Computed values

| Formula | Symmetry | Theory | Maximum longitudinal piezoelectric stress coefficient [C m⁻²] | Magnitude of dh [pC/N] | (k_t²)_max [%] | Maximum effective transverse piezoelectric stress constant of a clamped thin film [C m⁻²] |
|---|---|---|---|---|---|---|
| Ag₃InGa₂Se₆ | I4̄ | r2SCAN+rVV10 and r2SCAN | 0.30 | 0.0 | 1.1 | 0.42 |